First-principles data

face-centered cubic Ti was studied in PET-OMat-S (machine-learned potential), where its unit cell volume equals 68.93 Å³ and its number of atoms in the cell equals 4.